| compound | symmetry | functional | result |
|---|---|---|---|
| Ni2Cu3Zn4 | C2/m | r2SCAN meta-GGA | elastic constant C11 232 GPa; elastic constant C12 139 GPa; elastic constant C13 88.0 GPa; elastic constant C22 200 GPa; elastic constant C23 121 GPa; elastic constant C33 243 GPa |
| SrMgNi(PO4)2 | P-1 | r2SCAN+U | elastic constant C11 205 GPa; elastic constant C12 66.2 GPa; elastic constant C13 61.7 GPa; elastic constant C22 79.0 GPa; elastic constant C23 63.3 GPa; elastic constant C33 159 GPa |
| Hf3ZrAs4 | P3m1 | r2SCAN meta-GGA | elastic constant C11 191 GPa; elastic constant C12 93.5 GPa; elastic constant C13 102 GPa; elastic constant C33 222 GPa; elastic constant C44 120 GPa; elastic constant C14 0.0 GPa |
| Tl2BiInBr6 | R3 | r2SCAN+rVV10 | elastic constant C11 31.0 GPa; elastic constant C12 22.0 GPa; elastic constant C13 9.6 GPa; elastic constant C33 6.3 GPa; elastic constant C44 3.8 GPa; elastic constant C14 -3.1 GPa |
| Ga2GeO4 | Ama2 | r2SCAN meta-GGA | elastic constant C44 12.2 GPa; elastic constant C55 45.9 GPa; elastic constant C66 18.6 GPa |
| BaCr2(P2O7)2 | P-1 | r2SCAN+U | elastic constant C11 180 GPa; elastic constant C12 37.7 GPa; elastic constant C13 6.3 GPa; elastic constant C22 184 GPa; elastic constant C23 7.6 GPa; elastic constant C33 122 GPa |
| Bi2GaAlO6 | P21/c | r2SCAN meta-GGA | elastic constant C44 127 GPa; elastic constant C55 108 GPa; elastic constant C66 70.6 GPa; elastic constant C15 -0.2 GPa; elastic constant C25 -0.4 GPa; elastic constant C35 -1.6 GPa |
| beta-Li2TiO3 | C2/c | r2SCAN meta-GGA | elastic constant C44 55.7 GPa; elastic constant C55 54.7 GPa; elastic constant C66 107 GPa; elastic constant C15 -22.0 GPa; elastic constant C25 26.9 GPa; elastic constant C35 1.5 GPa |
| NiPt | I4/mmm | r2SCAN meta-GGA | elastic constant C11 331 GPa; elastic constant C12 191 GPa; elastic constant C13 194 GPa; elastic constant C33 315 GPa; elastic constant C44 116 GPa; elastic constant C66 122 GPa |
| Sr3Cu3Zn | Cmcm | r2SCAN meta-GGA | elastic constant C44 18.9 GPa; elastic constant C55 23.8 GPa; elastic constant C66 18.3 GPa |
| Sb2OTe2 | C2/m | r2SCAN+rVV10 | elastic constant C11 51.6 GPa; elastic constant C12 6.2 GPa; elastic constant C13 4.9 GPa; elastic constant C22 98.2 GPa; elastic constant C23 22.5 GPa; elastic constant C33 52.8 GPa |
| LaIrSbO6 | P312 | PBEsol+U | elastic constant C11 246 GPa; elastic constant C12 137 GPa; elastic constant C13 103 GPa; elastic constant C33 157 GPa; elastic constant C44 55.4 GPa; elastic constant C15 19.2 GPa |
| Mn3Cr3W2O16 | P1 | r2SCAN+U | elastic constant C11 241 GPa; elastic constant C12 71.9 GPa; elastic constant C13 75.1 GPa; elastic constant C22 239 GPa; elastic constant C23 77.9 GPa; elastic constant C33 211 GPa |
| jarosite-type RbFe3(SeO4)2(OH)6 | - | r2SCAN+U | elastic constant C11 138 GPa; elastic constant C12 41.6 GPa; elastic constant C13 22.0 GPa; elastic constant C33 53.0 GPa; elastic constant C44 30.8 GPa; elastic constant C14 1.5 GPa |
| Sr2AgIn3 | Cm | r2SCAN meta-GGA | elastic constant C11 66.9 GPa; elastic constant C12 29.5 GPa; elastic constant C13 21.4 GPa; elastic constant C22 81.6 GPa; elastic constant C23 30.7 GPa; elastic constant C33 70.1 GPa |
| V7Mo3Cr2 | I4/mmm | r2SCAN meta-GGA | elastic constant C11 229 GPa; elastic constant C12 161 GPa; elastic constant C13 95.3 GPa; elastic constant C33 287 GPa; elastic constant C44 40.7 GPa; elastic constant C66 111 GPa |
| Cu6AuSi2 | C2/m | r2SCAN meta-GGA | elastic constant C11 239 GPa; elastic constant C12 101 GPa; elastic constant C13 115 GPa; elastic constant C22 238 GPa; elastic constant C23 129 GPa; elastic constant C33 144 GPa |
| KTbS2 | R-3m | r2SCAN+rVV10 | elastic constant C11 103 GPa; elastic constant C12 27.0 GPa; elastic constant C13 27.7 GPa; elastic constant C33 79.1 GPa; elastic constant C44 31.9 GPa; elastic constant C14 11.3 GPa |
| Ca11InSb9 | Iba2 | r2SCAN+rVV10 | elastic constant C44 26.6 GPa; elastic constant C55 27.6 GPa; elastic constant C66 29.0 GPa |
| CaLa2Bi3 | Immm | r2SCAN+rVV10 | elastic constant C44 7.1 GPa; elastic constant C55 43.2 GPa; elastic constant C66 7.5 GPa |
| ScPd2 | C2/m | r2SCAN meta-GGA | elastic constant C46 1.5 GPa |
| Y2RhIr4Ge3 | P-4m2 | r2SCAN meta-GGA | elastic constant C11 248 GPa; elastic constant C12 129 GPa; elastic constant C13 159 GPa; elastic constant C33 270 GPa; elastic constant C44 50.2 GPa; elastic constant C66 73.0 GPa |
| Ag3TaTe2Se2 | Cmm2 | r2SCAN+rVV10 | elastic constant C44 7.4 GPa; elastic constant C55 5.8 GPa; elastic constant C66 16.5 GPa |
| Mg16GaAl12 | Cm | r2SCAN meta-GGA | elastic constant C44 35.8 GPa; elastic constant C55 20.5 GPa; elastic constant C66 21.6 GPa; elastic constant C15 -0.3 GPa; elastic constant C25 0.5 GPa; elastic constant C35 -2.8 GPa |